HSE06+SOC run on orthorhombic Ba5As2O2 (Ima2) finished: undoped a-axis Seebeck coefficient at 900 K = -603 uV/K, Sb (undoped, 900 K) = -663 uV/K, thermoelectric power of the undoped crystal parallel to the c axis at 900 K = -556 uV/K
r2SCAN+D3(BJ) run on tetragonal B4PAsSb2 (I-42m) finished: effective mass of electrons = 0.31 m₀
DFT-r2SCAN run on trigonal francium sodium cobalt hydride (Fr2NaCoH6) (P-3m1) finished: electron DOS mass mde = 0.81 m₀, Nc at 300 K = 1.8e+19 cm⁻³, energy separation to the next conduction band = 0.80 eV, effective mass of a hole (m*h) = 38 m₀, DOS effective mass m*_DOS (holes) = 40 m₀, VB effective density of states at 300 K = 6.5e+21 cm⁻³
HSE06+SOC run on LaPdAs (P63/mmc), holes finished: absolute Seebeck coefficient S(T = 600 K) at doping level N = 1e+18 cm⁻³ = -2 uV/K, absolute Seebeck coefficient S(T = 600 K) at doping level N = 1e+20 cm⁻³ = 12 uV/K
r2SCAN with HSE06 band edges run on tetragonal copper indium aluminum selenide (Cu2InAlSe4) (I-4), Ni_Cu, crystallographic site 2a located at 0, 0, 0 finished: donor level (+/0) above Ev = 0.79 eV, donor level (+/0) below Ec = 0.68 eV
DFT-HSE06 run on rock-salt TaC, Sb_Ta, 1/27 substitution finished: average DOS within approximately ±0.4 eV of the Fermi level = 0.214 states/eV per atom
DFT-r2SCAN run on Li6Pd5As (C2/m), (30-1) surface finished: surface energy σ = 1.02 J/m²
r2SCAN+SOC run on monoclinic Sn3TeSeS (P2_1/m), conduction electrons (remark: The undoped crystal's own electrons and holes change the coefficient by 10 μV/K or more up to 10¹⁸ per cm³ at 600 K and up to 10¹⁹ at 900 K, and the second set's often at heavier doping and lower temperature too. Those values hang on the gap, and on giving electrons and holes the same relaxation time. r2SCAN usually makes a gap too narrow. HSE06 gives these bands a gap of 0.54 eV) finished: absolute Seebeck coefficient S(T = 600 K) at doping level N = 1e+18 cm⁻³ = -268 uV/K, absolute Seebeck coefficient S(T = 600 K) at doping level N = 1e+19 cm⁻³ = -237 uV/K, absolute Seebeck coefficient S(T = 600 K) at doping level N = 1e+20 cm⁻³ = -93 uV/K
DFT-r2SCAN run on L10 VRh finished: imaginary part of the dielectric constant due to interband transitions at 0.5 eV = 30, imaginary part of the dielectric constant due to interband transitions at 0.75 eV = 12, imaginary part of the dielectric constant due to interband transitions at 1 eV = 11, imaginary part of the dielectric constant due to interband transitions at 1.25 eV = 25, imaginary part of the dielectric constant due to interband transitions at 1.5 eV = 40, imaginary part of the dielectric constant due to interband transitions at 2 eV = 47
DFT-r2SCAN run on triclinic bismuth ruthenium oxide (Bi4Ru6O19) (P1) finished: total magnetic moment per atom = 0.00 μB per atom
DFT-r2SCAN run on Zr6MoIr5 (Cmmm) finished: Zr 4d contribution to N(EF) in states per eV per Zr atom = 0.48, Mo 4d contribution to N(EF) in states per eV per Mo atom = 0.24, Ir 5d contribution to N(EF) in states per eV per Ir atom = 0.51
r2SCAN+rVV10 run on rock salt-type HfC (110)–Y (0001) interface finished: equilibrium interface separation deq = 2.02 angstrom